Computed values

HLE17 gives tetragonal SrAg₂Te₂ (I4/mmm) a calculated bandgap energy of 1.4 eV. r2SCAN predicts that Zr3Fe2Ga4 (C2/m) has a stiffness matrix element C11 of 202 GPa, a stiffness matrix element C12 of 99.1 GPa, a stiffness matrix element C13 of 54.2 GPa, a stiffness matrix element C22 of 226 GPa, a stiffness matrix element C23 of 65.8 GPa and a stiffness matrix element C33 of 236 GPa. GW (G₀W₀@r²SCAN) gives CuCrS2 (R3m) a quasiparticle renormalization factor Z at the VBM of 0.71 and a quasi-particle pole strength at the conduction band bottom of 0.69. HSE06 + spin-orbit coupling gives holes in the valence band of triclinic Ca₂CrN₃ (P-1) a thermopower S with 1e+18 carriers/cm³ at 900 K of 782 μV K⁻¹, a thermopower S with 1e+19 carriers/cm³ at 900 K of 583 μV K⁻¹, a thermopower S with 1e+20 carriers/cm³ at 900 K of 385 μV K⁻¹ and a thermopower S with 1e+21 carriers/cm³ at 900 K of 184 μV K⁻¹. r²SCAN shifted to the HSE06 gap predicts that trigonal AgAuF₆ (P312) has a n_o(589 nm) of 2.79 and a refractive index n_c at 589 nm of 2.47. r2SCAN gives hexagonal CaYPt₄In₂ (P-6m2) an interband imaginary permittivity ε″ at 3 eV of 9.0 and an interband imaginary permittivity ε″ at 5 eV of 6.0. HSE06 gives triclinic AgAuF₅ (P-1) a calculated bandgap energy of 2.5 eV. r²SCAN+U gives FrBa2Ni2F9 (R3m) a distance between the nearest nickel and fluorine atoms of 1.96 Å, a distance between the nearest barium and fluorine atoms of 2.74 Å and a distance between the nearest francium and fluorine atoms of 2.97 Å. r2SCAN gives hexagonal RbSr(CO₃)F (P-6m2) (remark: signs depend on the cell's orientation) a d22 coefficient for second-harmonic generation of 2.00 pm/V. HSE06 predicts that tetragonal MgMn₂Rh₃(101) (P4/mmm) (11.4 Å thick film) has a magnetization M of 1.6 μB/atom. r²SCAN+rVV10 predicts that cubic Bi₂Sn₂O₇(110) with a β-Mg₂Si(110) overlayer has an ideal work of separation of 2.05 J/m2, a d_min (film–substrate) of 1.71 Å and an interface dipole (ID) of 0.339 eV. r²SCAN with hybrid band edges gives a-Si₀.₈Nb₀.₂O₂.₁ deposited on SiGe₃ (remark: a learned potential made the glass; this method failed its lab check) a conduction-edge offset (insulator minus the semiconductor) of 2.147 eV and a valence-edge offset (barrier for holes from the semiconductor into the insulator) of 4.56 eV. r2SCAN predicts that SrZr3O4F6 (Fm-3m) has a modulus of rigidity of 68.8 GPa, a Young's modulus of elasticity of 182 GPa, a Poisson coefficient of 0.32, a ρ of 5.49 g/cm^3, an incompressibility K of 170 GPa and a universal anisotropy factor A_U of 0.04. r2SCAN predicts that tetragonal Mg₂HgZnS₄ (I-42m) has a distance between the nearest zinc and sulfur atoms of 2.34 Å, a distance between the nearest magnesium and sulfur atoms of 2.45 Å and a distance between the nearest mercury and sulfur atoms of 2.57 Å. rVV10 gives Te substituting for Se (site 1 of 2) in ε-InSe (P-6m2) (1 in 16) a calculated energy gap between occupied and unoccupied states of 0.000 eV. r2SCAN predicts that tetragonal Ta₂NiPt (P4mm) has an interband imaginary permittivity ε″ at 3 eV of 21 and an interband imaginary permittivity ε″ at 5 eV of 16. r²SCAN+U+rVV10 gives monoclinic V₂AtBr₅ (C2) a density of states effective mass for electrons of 10 m0, an effective density of states in the conduction band at 300 K of 8e+20 cm⁻³, an energy difference from the first conduction band to the next with the same spin of 0.00 eV, an effective mass (holes) of 3.7 m0, a hole DOS effective mass of 5.5 m0 and a valence-band effective DOS at 300 K of 3.3e+20 cm⁻³. r²SCAN+rVV10 gives orthorhombic LiAuNpTe₃ (Cmcm) a calculated bandgap energy of 0.0 eV. r2SCAN predicts that KCuPaS3 (Cmcm) has a V/N of 24 Å3/atom. BEEF-vdW predicts that Ti3SSe3Te2 (P3m1) has a V/N of 25 Å3/atom. r2SCAN predicts that hexagonal HfBeSi (P6₃/mmc) has a Δa/a (%) per 1% ΔV/V of 0.29 and a per cent change in c-axis length for a unit-cell volume change of 1 per cent of 0.41. r²SCAN + spin-orbit coupling gives CB electrons in monoclinic Ba₂GeTe₂Se₂ (P2₁/m) (remark: The undoped crystal's own electrons and holes change the coefficient by 10 μV/K or more up to 10¹⁸ per cm³ at 900 K, and the second set's often at heavier doping and lower temperature too. Those values hang on the gap, and on giving electrons and holes the same relaxation time. r2SCAN usually makes a gap too narrow. HSE06 gives these bands a gap of 1.42 eV) a thermopower S with 1e+18 carriers/cm³ at 900 K of -595 μV K⁻¹, a thermopower S with 1e+19 carriers/cm³ at 900 K of -442 μV K⁻¹, a thermopower S with 1e+20 carriers/cm³ at 900 K of -247 μV K⁻¹ and a thermopower S with 1e+21 carriers/cm³ at 900 K of -83 μV K⁻¹. rVV10 gives trigonal Fe₂Ga₂O₅ (P-3m1) (ferromagnetic (11-20) sheets with alternating magnetization) a V/N of 12 Å3/atom. MACE-MPA-0 (machine-learned potential) predicts that monoclinic In₂GeI₄ (C2/m) (remark: without LO-TO splitting) has a highest optical phonon frequency at Γ of 132 cm⁻¹.